Computed values

| Crystal | Symmetry | Method | Remark | Total magnetic moment per formula unit [μ_B] |
|---|---|---|---|---|
| Cl2 Li4 S1 | No. 166 | DFT (r2SCAN) | - | 0.00 |
| sodium lithium copper fluoride NaLiCuF₆ | No. 149 | WC | another spin order may be lower | 1.00 |
| gallium aluminum oxide GaAl₃O₆ | No. 8 | DFT (r2SCAN) | - | 0.00 |
| tau-MnAl | P4/mmm | r²SCAN+rVV10 | other calculations of this phase find no net moment | 2.63 |
| As2 Fe1 Ni1 O8 | No. 7 | DFT (r2SCAN) | another spin order may be lower | 2.00 |
| VNiSi | F-43m | DFT (LDA) | another spin order may be lower | 0.81 |
| praseodymium iridium germanide PrIrGe₂ | No. 71 | DFT (r2SCAN) | 4f moments left out | 0.00 |
| molybdenum gallium aluminum boride Mo₁₆Ga₅Al₇B₁₆ | No. 35 | DFT (r2SCAN) | - | 0.00 |
| CaLaCo₂ intermetallic | No. 38 | DFT (r2SCAN) | - | 0.00 |
| Nb₇V intermetallic | No. 139 | DFT (r2SCAN) | - | 0.00 |
| Ta2NiAl3 | R-3m | DFT (r2SCAN) | - | 0.00 |
| lithium iron(II) chloride (Li₂FeCl₄) | No. 65 | hybrid DFT (HSE06) | other calculations of this phase find no net moment | 4.00 |
| VCrIr₃Fe₃ intermetallic | No. 187 | DFT (r2SCAN) | doubtful: two programs disagree under PBEsol; another spin order may be lower | 4.79 |
| iron nickel germanide Fe₅Ni₆Ge | No. 71 | DFT (r2SCAN) | - | 17.80 |
| barium cobalt rhodium oxide Ba₂CoRhO₆ | No. 139 | r²SCAN+U | - | 6.0 |
| scandium manganese germanide ScMnGe | No. 129 | DFT-PBEsol | other calculations of this phase find no net moment | 2.14 |
| Ti2SnH3 | I4/mmm | DFT (r2SCAN) | - | 0.00 |
| manganese aluminum telluride Mn₂AlTe₄ | No. 62 | DFT (r2SCAN) | - | 9.00 |
| CsCl-type plutonium monosulfide | - | mBEEF | another spin order may be lower | 6.0 |
| Ru₂CoPd intermetallic | No. 123 | DFT-PBE | doubtful; another spin order may be lower | 1.53 |
| CuSeO3 | P21/m | DFT (r2SCAN) | other calculations of this phase find no net moment | 0.68 |
| perovskite scandium chromite | - | hybrid DFT (HSE06) | not the ground state | 3.0 |
| CrTi3MoN5 | I4mm | AM05 | not the ground state | 2.13 |
| Fe1 K1 O4 Si1 | No. 9 | r²SCAN+U | - | 0.00 |
| Br2 P4 Si4 Zn1 | No. 166 | r²SCAN+rVV10 | - | 0.00 |
| La₂Cu₂Pb intermetallic | No. 65 | DFT (r2SCAN) | - | 0.00 |
| CsAg | F-43m | DFT-PBE | - | 0.00 |
| Nb₂Au₃ intermetallic | No. 139 | r²SCAN+rVV10 | - | 0.00 |
| K1 Mn1 O6 Se2 | No. 2 | r²SCAN+U | - | 4.0 |
| As1 La2 Li1 O6 | No. 13 | DFT (r2SCAN) | - | 0.00 |
| cadmium indium chromium sulfide Cd₃InCr₈S₁₆ | No. 160 | DFT (r2SCAN) | - | 24.54 |
| B2 Bi1 Lu1 O6 | No. 149 | DFT (r2SCAN) | - | 0.00 |